DFT results

crystal & symmetry & system & functional & result \\
\hline
AlZn$_{4}$Ca$_{2}$Si$_{3}$ & #115 & - & DFT-r2SCAN & electron occupation of the 3d subshell per zinc atom 9.9; Zn 3d-band center vs. E$_{F}$ (occupied states) -8.08 eV; electron occupation of the 3p subshell per aluminum atom 2.8; Al 3p-band center vs. E$_{F}$ (occupied states) -3.74 eV; electron occupation of the 3p subshell per silicon atom 4.0; Si 3p-band center vs. E$_{F}$ (occupied states) -3.29 eV \\
CuYS$_{2}$ & #156 & - & DFT-r2SCAN & bulk modulus K 80 GPa \\
Cu$_{2}$CaSiSe$_{4}$ & #121 & - & DFT-r2SCAN & lowest zone-centre optic mode frequency (negative when imaginary) 38.89 cm-1; orientationally averaged electronic relative permittivity ε$_{r}$,∞ 6.993; direction-averaged n(0) 2.644 \\
PaPdLiTe$_{3}$ & #11 & - & r2SCAN+rVV10 & calculated hydrostatic deformation potential of the lowest direct gap (dE/d ln V) 2.39 eV; bulk modulus under hydrostatic loading 28.8 GPa \\
Sn$_{2}$Ca$_{6}$O & #225 & - & DFT-HSE06 & calculated bandgap 0.64 eV \\
Sn$_{6}$AuAg$_{3}$ & #14 & - & DFT-r2SCAN & ⟨q$_{Bader}$⟩(Ag) -0.27 e; ⟨q$_{Bader}$⟩(Au) -0.86 e; ⟨q$_{Bader}$⟩(Sn) 0.28 e \\
Pt$_{3}$TiY$_{2}$Ge$_{4}$ & #115 & - & DFT-HSE06 & calculated bandgap 0.00 eV \\
Pd$_{2}$Ni$_{2}$Zr$_{2}$HfAs$_{4}$ & #6 & - & DFT-r2SCAN & orbital-resolved DOS at E$_{F}$ for Hf 5d (eV⁻¹ per Hf atom) 0.19; orbital-resolved DOS at E$_{F}$ for Zr 4d (eV⁻¹ per Zr atom) 0.21; orbital-resolved DOS at E$_{F}$ for Ni 3d (eV⁻¹ per Ni atom) 0.16; orbital-resolved DOS at E$_{F}$ for Pd 4d (eV⁻¹ per Pd atom) 0.059; orbital-resolved DOS at E$_{F}$ for As 4s (eV⁻¹ per As atom) 0.004; orbital-resolved DOS at E$_{F}$ for As 4p (eV⁻¹ per As atom) 0.062 \\
CoHfBN & #129 & - & DFT-r2SCAN & Co-projected spin moment magnitude from a calculation with spin-orbit coupling 0.24 μB \\
sodium manganese silicate (Na$_{2}$MnSiO$_{4}$) & #7 & - & r2SCAN+U & cell volume per atom 13.1 Å3/atom \\
NiAs-type niobium monosulfide (10$\bar{1}$0) surface & #194 & S-terminated, with 2 Nb beneath & DFT-r2SCAN & electron work function 4.07 eV \\
AlAg$_{4}$ & #87 & - & PET-OMAD-S (machine-learned potential) & cell volume per atom 16.2 Å3/atom \\